Simulation summary

crystal	space group	case	functional	remark	result
SrMgPd2Ga4	R-3m	-	r2SCAN meta-GGA	-	PDOS(E_F) of strontium 4d orbitals per eV per atom of Sr 0.35; PDOS(E_F) of palladium 4d orbitals per eV per atom of Pd 0.22; PDOS(E_F) of gallium 4s orbitals per eV per atom of Ga 0.053; PDOS(E_F) of gallium 4p orbitals per eV per atom of Ga 0.43
CaZn2Si2	I4/mmm	-	r²SCAN, from the Fermi surface	-	⟨ω_p⟩ 4.04 eV
Fe1 K1 O6 Pb2	R3	-	MACE-MPA-0 (machine-learned potential)	not the ground state; doubtful: it relaxed to a cell whose proportions differ from the given one's by over 8%	lowest optical phonon frequency at Γ (imaginary shown as negative) 87.40 cm-1
Al1 Ni1 Tb1	P-62m	-	r2SCAN meta-GGA	-	bulk modulus B_0 98 GPa
ordered NaBr0.2Cl0.8	R-3m	-	r2SCAN meta-GGA	-	bromine electric field gradient (V_zz) 3.83 ×10²¹ V/m²; Br-site field-gradient asymmetry parameter 0.00; Br quadrupolar coupling constant C_Q (absolute value) 28.6 MHz; highest Br NQR frequency 14.3 MHz
1T-PdSe2	P-3m1	-	DFT-LDA	-	lowest optical phonon frequency at Γ (imaginary shown as negative) 117.9 cm-1
Cu2Ga2TeSe3	C2	(001) surface, ending in Se over Ga, from the bulk band edges	HSE06 hybrid DFT	-	surface EA 4.34 eV
Au1 Mg2 Y1	F-43m	-	r2SCAN meta-GGA	-	N(E_F) 0.41 per eV per atom
Cl5 O4 Re2	P1	-	r²SCAN+rVV10	-	total m_s (with SOC) 0.98 μB per formula unit
AgSbS2 (silver antimony disulfide)	Fdd2	-	r2SCAN meta-GGA	-	sulfur electric field gradient (V_zz) 8.61 ×10²¹ V/m²; S-site field-gradient asymmetry parameter 0.68; S quadrupolar coupling constant C_Q (absolute value) 14.5 MHz; highest S NQR frequency 7.77 MHz
C1 Ge4	R3m	ε_biax = +1% in the (0001) plane	optPBE-vdW	-	electronic density of states near the Fermi level (within about 0.2 eV) 0.109 states/eV per atom
C12H11CdCl2N5O3	P-1	neutral vacant hydrogen site, 2i site at (0.26, 0.92, 0.01), H-rich conditions	r²SCAN+rVV10	-	energy of formation 1.93 eV
C2 Cu1 K1 O6	R-3	-	r2SCAN meta-GGA	-	depth of the opposite-spin VBM below the overall VBM 0.02 eV; width of the fully spin-polarized energy window above the CBM 4.56 eV
Al2 Mn1 S2 Se2	P1	-	HSE06 hybrid DFT	-	volume per atom 23.8 Å^3/atom
Cu1 Hf1 Pd1	I4mm	-	DFT-LDA	-	calculated E_g 0.00 eV
In3 Mo1 O6	P1	-	r²SCAN+U	-	calculated E_g 0.75 eV